Within MS0, Li2ZrF6 (P-31m) is found to have a unit-cell volume of 97.83 Å³ and a number of atoms in the cell of 9.
rhombohedral Pb₄SSe₂Te (R3m) was studied in PBEsol, where its unit-cell volume (hexagonal axes) equals 692.5 Å³ and its number of atoms in the cell equals 24.
Within r2SCAN, monoclinic CsGaGeO₆Ti (C2) is found to have a unit-cell volume of 888.4 Å³ and a number of atoms in the cell of 40.
Within rev-vdW-DF2, rhombohedral lanthanum tin iodide La₂SnI₂ (R3̄m) is found to have a unit-cell volume (hexagonal axes) of 594.3 Å³ and a number of formula units Z of 3.